Calculated properties

r2SCAN+rVV10 run on orthorhombic BiLiO2 [Ibam] finished: m*_DOS,h = 3.4 m0, valence band effective density of states N_v at 300 K = 1.5e+20 per cm³, energy separation ΔE to the next valence band = 0.20 eV